Simulation summary

InSbS3 (Pnma, no. 62) by r2SCAN => mean electronic relative permittivity 7.819, long-wavelength refractive index (mean over directions) 2.796
NiHfGe (331) surface (F-43m, no. 216), spin polarisation off by r2SCAN+rVV10 (remark: may be polar) => surface energy 2.67 J/m²
La2O (P4/mmm) by r2SCAN => tensile strain at the peak stress 28 %, ideal tensile strength along c 5.39 GPa
CoY2PbO6 (P2_1/c, no. 14) by r2SCAN+U => volume 12.7 Å³ per atom
C4H14CoN2O6P2 (C2/c, no. 15) by r2SCAN+rVV10 => computed least direct gap 2.52 eV
AlSr2BaO4F (I4/mcm, no. 140), V_Al by r2SCAN with HSE06 band edges => unpaired electrons (charge -3) 0.00
TcSrH9 (P6_3/mmc, no. 194) by r2SCAN => volume 9.1 Å³ per atom
BiGaTeSe (Cm, no. 8) by HISS => computed band gap 0.67 eV
FeKSe2 (C2/c, no. 15), temperature: 300 K by r2SCAN+rVV10 => cubic forces at classical thermal displacements percent of harmonic 23, four phonon percent of heat carrying phonons scattering 18, tunnelling percent of conductivity 9
GdRbP4O12 (P2_1/c, no. 14) by r2SCAN => gap slope with pressure 109 meV/GPa, computed gap slope with log volume -6.39 eV, computed least direct gap slope with log volume -6.46 eV, log moment slope with log volume 0.00, hydrostatic bulk modulus 58.7 GPa
Ho9CSb5O4 (P4/n, no. 85) by r2SCAN => field gradient Vzz (C) -0.12 ×10²¹ V/m², field gradient's asymmetry (C) 0.00, field gradient Vzz (O) -1.01 ×10²¹ V/m², field gradient's asymmetry (O) 0.75, quadrupole coupling size (O) 0.626 MHz, highest NQR line (O) 0.173 MHz
CaRuSb2 (P4/nmm) by r2SCAN => density 6.55 g/cm³
ZnPd4Ba2Sb3 (P-4m2, no. 115) by r2SCAN => interband ε2 (3 eV) 6.7, interband ε2 (5 eV) 6.4
PtYCsTe3 (P2_1/m, no. 11) by r2SCAN+rVV10 => mean Bader charge (Cs) 0.77 e, mean Bader charge (Y) 1.82 e, mean Bader charge (Pt) -0.68 e, mean Bader charge (Te) -0.64 e
Mn2SrF6 (C2/m, no. 12) by r2SCAN+U and HSE06 => strongest infrared line 360 cm-1, strongest infrared line's intensity 447 km/mol, total infrared intensity 2039 km/mol, highest polar longitudinal frequency 482 cm-1
Zr4Au3In (P4/mmm) by r2SCAN => states at Fermi level with spin-orbit coupling 0.74 per eV per atom